According to HSE, RhPtCuAl [No. 47] has a unit cell volume (4 atoms) of 53.24 Å³.

According to GGA-PBEsol, WSiC2 [No. 156] has a volume of the conventional unit cell (Z = 1) of 46.10 Å³.

According to r²SCAN, HfMoN2 [No. 58] has a unit cell volume of 87.57 Å³, a number of formula units Z of 2 and a volume per atom of 10.95 Å³.

At the PET-OMat-S+D3(BJ) (machine-learned potential) level, CdZn2Se2Te [P3m1] shows a unit cell volume of 158.3 Å³, a number of formula units Z of 1 and a volume per atom of 26.39 Å³.

At the PBE+U level, LiAgCoF4 [No. 3] shows a unit cell volume (Z = 4) of 378.3 Å³.

According to r²SCAN-L, MgSnSb2O8 [No. 12] has a volume of the conventional unit cell of 323.3 Å³ and a number of formula units Z of 2.

According to revPBE, Bi [Im-3m] has a cell volume V of 64.18 Å³, a number of atoms in the cell of 2 and a volume per atom of 32.09 Å³.

According to r²SCAN, In8N5P3 [No. 156] has a conventional cell volume of 303.3 Å³ and a number of atoms in the cell of 16.

At the DFT-LDA level, In2NbSbO8 [No. 3] shows a cell volume V of 141.7 Å³ and a number of atoms in the cell of 12.

At the rigid-ion Morse (force field) level, Zn4GeSiO8 [No. 82] shows a volume of the conventional unit cell of 327.7 Å³, a number of formula units Z of 2 and a volume per atom of 11.70 Å³.

According to r²SCAN, Ta2Pt2In [I4/mmm] has a unit-cell volume (10 atoms) of 178.3 Å³ and a volume per atom of 17.83 Å³.

At the MACE-MPA-0+D3(BJ) (machine-learned potential) level, SOCl2 [P21/m] (remark: doubtful: it relaxed to a cell whose proportions differ from the given one's by over 8%) shows a conventional cell volume (Z = 2) of 196.1 Å³.